Computed values

| crystal | space group | theory | remark | result |
|---|---|---|---|---|
| Na2CuFeO4 | P2/m | r²SCAN+U | - | unit cell volume 82.72 Å³; number of formula units Z 1; volume per atom 10.34 Å³ |
| CrNiSe<sub>2</sub> | P-31m | LDA | not the ground state | cell volume V (Z = 3) 180.2 Å³; volume per atom 15.02 Å³ |
| CdPd<sub>5</sub>AlGa | I4mm | MS0 | - | volume of the unit cell (Z = 2) 237.0 Å³; volume per atom 14.81 Å³ |
| CdZn<sub>3</sub>S<sub>2</sub>Se<sub>2</sub> | P3m1 | GGA-PBE | - | conventional cell volume 185.9 Å³; number of formula units Z 1 |
| Zr<sub>4</sub>Si<sub>4</sub>SeS<sub>3</sub> | I4mm | LDA | - | unit cell volume 399.0 Å³; number of formula units Z 2 |
| LaRh<sub>2</sub>Si<sub>2</sub>N | I4/mmm | OFR2 | - | volume of the unit cell (12 atoms) 188.4 Å³; volume per atom 15.70 Å³ |
| Li<sub>7</sub>Sn<sub>2</sub> | Cmmm | AM05 | - | volume of the unit cell 635.1 Å³; number of atoms in the cell 36 |
| YScZn<sub>4</sub> | Immm | r²SCAN | - | unit-cell volume 222.7 Å³; number of formula units Z 2; volume per atom 18.56 Å³ |
| TiMoN2 | P-3m1 | MACE-MPA-0 (machine-learned potential) | - | cell volume 39.66 Å³; number of atoms in the cell 4; volume per atom 9.914 Å³ |
| Ta4W | R-3m | HSE06 | - | volume of the conventional unit cell (hexagonal axes) 263.3 Å³; number of atoms in the cell 15 |
| Pd<sub>2</sub>Ir<sub>3</sub>Ni<sub>2</sub> | R3m | r²SCAN | - | unit cell volume (hexagonal axes, Z = 3) 282.2 Å³ |
| La<sub>2</sub>RhCu<sub>3</sub> | Pmm2 | r²SCAN | - | volume of the conventional unit cell (6 atoms) 125.3 Å³; volume per atom 20.88 Å³ |
| Ba2ZrO3F2 | P4/nmm | r²SCAN | - | unit cell volume 260.0 Å³; number of formula units Z 2 |
| FeCoCl<sub>3</sub>I | P1 | PET-OMat-S (machine-learned potential) | - | volume of the conventional unit cell 196.6 Å³; number of atoms in the cell 6 |
| RbAc<sub>2</sub>NpO<sub>6</sub>(O<sub>2</sub>) | P2/m | r²SCAN | - | volume of the unit cell 204.1 Å³; number of atoms in the cell 12 |
| SnNiBO<sub>4</sub> | Cmce | PBE+U | - | unit-cell volume 645.1 Å³; number of atoms in the cell 56; volume per atom 11.52 Å³ |
| In<sub>3</sub>Al<sub>2</sub>NSb<sub>4</sub> | R3m | PET-OMat-S (machine-learned potential) | - | unit cell volume (hexagonal axes) 887.2 Å³; number of atoms in the cell 30 |
| TlCu3Se2 | C2/m | GGA-PBEsol | - | unit-cell volume 450.9 Å³; number of formula units Z 4; volume per atom 18.79 Å³ |
| cubic In<sub>2</sub>Ge<sub>2</sub>O<sub>7</sub> | - | r²SCAN+D3(BJ)-ATM | - | unit cell volume 918.9 Å³; number of formula units Z 8 |
| AlB<sub>5</sub>N<sub>3</sub>As<sub>3</sub> | C2 | PET-OMat-S+D3(BJ) (machine-learned potential) | - | conventional cell volume (Z = 2) 392.0 Å³ |
| Rb<sub>2</sub>H<sub>2</sub>Te | C2/c | PET-OMAD-S (machine-learned potential) | - | volume of the conventional unit cell 591.3 Å³; number of formula units Z 4 |
| Mg<sub>2</sub>Sc<sub>2</sub>Pd<sub>3</sub>Pt<sub>9</sub> | Fmm2 | PET-OMAD-S (machine-learned potential) | - | volume of the conventional unit cell 969.0 Å³; number of atoms in the cell 64 |
| CdIn<sub>2</sub>GeSb<sub>2</sub>As<sub>2</sub> | Fmm2 | B1WC | - | unit-cell volume (Z = 4) 931.7 Å³ |
| Mg<sub>2</sub>ZrO<sub>4</sub> | C2/m | GGA-PBEsol | - | cell volume 179.7 Å³; number of formula units Z 2; volume per atom 12.84 Å³ |
| FeRh<sub>2</sub>Sn | I4/mmm | GGA-PBEsol | - | cell volume V 116.8 Å³; number of atoms in the cell 8 |
| Pb<sub>4</sub>HgTe<sub>5</sub> | C2/m | GFN1-xTB (tight binding) | - | unit cell volume (Z = 2) 591.7 Å³ |
| PbHg<sub>3</sub>Te<sub>4</sub> | I-42m | r²SCAN | - | volume of the conventional unit cell 616.4 Å³; number of formula units Z 2; volume per atom 38.53 Å³ |
| K<sub>2</sub>AgAuSe<sub>2</sub> | Amm2 | HSE06 | - | unit cell volume 336.1 Å³; number of atoms in the cell 12; volume per atom 28.01 Å³ |
| MgLa<sub>2</sub>Ga<sub>3</sub> | P4/mmm | r²SCAN | - | unit cell volume 142.4 Å³; number of formula units Z 1 |
| NbOFBr2 | C2 | optB88-vdW | - | volume of the unit cell (20 atoms) 437.2 Å³ |
| Ta<sub>4</sub>GeC<sub>3</sub> | P-43m | WC | - | cell volume 127.9 Å³; number of atoms in the cell 8; volume per atom 15.99 Å³ |
| WSb<sub>2</sub> | Pnnm | r²SCAN+rVV10 | - | conventional cell volume (6 atoms) 136.3 Å³ |